CuAl3O6 (Cm, monoclinic) was studied in r2SCAN+U, where its volume of the unit cell (Z = 2) equals 192.4 Å³. Al3BP4 (Amm2) was studied in SG4, where its volume of the unit cell equals 286.5 Å³ and its number of atoms in the cell equals 16. Within HSE06 hybrid DFT, ZnGaSnSb3 (Imm2, orthorhombic) is found to have a volume of the unit cell of 370.4 Å³, a number of formula units Z of 2 and a volume per atom of 30.87 Å³. Within mBEEF, Be2Si2PSb3 (C2) is found to have a volume of the unit cell of 354.0 Å³ and a number of formula units Z of 2. Within DFT (PBEsol), Ga2AlB2Sb5 (R3m) is found to have a volume of the unit cell (hexagonal axes) of 725.5 Å³, a number of atoms in the cell of 30 and a volume per atom of 24.18 Å³. Within SevenNet-0 (machine-learned potential), B2NSb (R3m, rhombohedral) (remark: doubtful: it relaxed to a cell whose proportions differ from the given one's by over 8%) is found to have a volume of the unit cell (hexagonal axes, 12 atoms) of 136.8 Å³ and a volume per atom of 11.40 Å³. Na2Li4W3O12 (P-1, triclinic) was studied in r2SCAN meta-GGA, where its volume of the unit cell (42 atoms) equals 629.5 Å³. IrAl6 (Cmcm, orthorhombic) was studied in DFT (PBEsol), where its volume of the unit cell equals 437.6 Å³ and its number of formula units Z equals 4. zinc silicon nitride (ZnSiN2) (R3m, rhombohedral) was studied in DFT (PBEsol), where its volume of the unit cell (hexagonal axes, Z = 3) equals 125.1 Å³ and its volume per atom equals 10.43 Å³. Ag2HgGeS2Se2 (Fmm2) was studied in HSE06 hybrid DFT, where its volume of the unit cell equals 800.9 Å³, its number of atoms in the cell equals 32 and its volume per atom equals 25.03 Å³. Zn4CdS2Te3 (Cm, monoclinic) was studied in PBEsol+D3, where its volume of the unit cell equals 503.2 Å³ and its number of atoms in the cell equals 20. LaCeCu2Sn2 (P-6m2, hexagonal) was studied in PET-OMat-S (machine-learned potential), where its volume of the unit cell equals 290.9 Å³, its number of atoms in the cell equals 12 and its volume per atom equals 24.24 Å³. Within PET-OMat-S (machine-learned potential), LaPd2Ga (R-3m, rhombohedral) is found to have a volume of the unit cell (hexagonal axes, 12 atoms) of 251.9 Å³. Within WC, Mg6CdO7 (R-3m) is found to have a volume of the unit cell (hexagonal axes, 42 atoms) of 421.6 Å³. Pb2SnGeTe4 (Imma, orthorhombic) was studied in r2SCAN+rVV10, where its volume of the unit cell (32 atoms) equals 1009 Å³. BeAl4B7 (P-6m2, hexagonal) was studied in r2SCAN meta-GGA, where its volume of the unit cell equals 103.9 Å³ and its number of atoms in the cell equals 12. Ag6SnGe (Pmm2) was studied in PET-OMAD-S (machine-learned potential), where its volume of the unit cell equals 139.3 Å³ and its number of formula units Z equals 1. PdPb2 (I4/mcm, tetragonal) was studied in revPBE+D3, where its volume of the unit cell equals 273.8 Å³ and its number of atoms in the cell equals 12. Within BEEF-vdW, RhNiAgRu3 (Amm2, orthorhombic) is found to have a volume of the unit cell of 172.8 Å³ and a number of formula units Z of 2. Within DFT (PBEsol), Ni2InSnBi2 (P4_2/mcm, tetragonal) is found to have a volume of the unit cell of 259.5 Å³ and a number of atoms in the cell of 12. Within r2SCAN meta-GGA, Zn2STe (P3m1, trigonal) is found to have a volume of the unit cell (4 atoms) of 95.87 Å³. Within r2SCAN meta-GGA, MoCu2 (I4/mmm) is found to have a volume of the unit cell of 77.11 Å³ and a number of formula units Z of 2. BaPbTi2O6 (P4mm, tetragonal) was studied in DFT-LDA, where its volume of the unit cell equals 120.3 Å³ and its number of formula units Z equals 1. La2AuO4 (Cmce, orthorhombic) was studied in r2SCAN meta-GGA, where its volume of the unit cell (28 atoms) equals 439.9 Å³ and its volume per atom equals 15.71 Å³. TaWCr3Fe (P-3m1) was studied in DFT (PBE), where its volume of the unit cell (12 atoms) equals 158.6 Å³. crystalline borazine (BNH2) was studied in r2SCAN+D4, where its volume of the unit cell equals 444.0 Å³ and its number of atoms in the cell equals 48. NaCrBrCl2 (Cc, monoclinic) was studied in r2SCAN+rVV10, where its volume of the unit cell (Z = 4) equals 459.6 Å³. ZrTaSi2 (Pmmn, orthorhombic) was studied in PET-OMAD-S (machine-learned potential), where its volume of the unit cell equals 133.0 Å³, its number of atoms in the cell equals 8 and its volume per atom equals 16.63 Å³. CsNaHgS2 (I-4m2, tetragonal) was studied in SevenNet-0 (machine-learned potential), where its volume of the unit cell (Z = 2) equals 290.3 Å³. Within HSE06 hybrid DFT, Ba2Pb2As2O (I4/mmm) is found to have a volume of the unit cell (14 atoms) of 408.5 Å³. Within PET-OMat-S (machine-learned potential), iron monoxide (FeO) (Fm-3m, cubic) is found to have a volume of the unit cell of 84.72 Å³ and a number of atoms in the cell of 8. Within MACE-MPA-0 (machine-learned potential), Sr2CuSi2O7 (P-42_1m, tetragonal) is found to have a volume of the unit cell (24 atoms) of 345.4 Å³ and a volume per atom of 14.39 Å³.